When Co₂Cu₃Al₂ in R3m, no. 160 is calculated with PET-OMat-S (machine-learned potential), the volume of the unit cell (hexagonal axes, Z = 3) is 260.3 Å³.
We ran EAM (force field) on Mo₃Al in Fm3̄m, no. 225 and found that its cell volume V is 260.1 Å³, its number of atoms in the cell is 16 and its volume per atom is 16.26 Å³.
When SbSI in Pnma, no. 62 is calculated with r²SCAN, the unit-cell volume is 382.3 Å³, the number of atoms in the cell is 12 and the volume per atom is 31.86 Å³.
When Sc₄RuCo in I422, no. 97 is calculated with PET-OMat-S (machine-learned potential), the unit cell volume is 232.9 Å³, the number of formula units Z is 2 and the volume per atom is 19.40 Å³.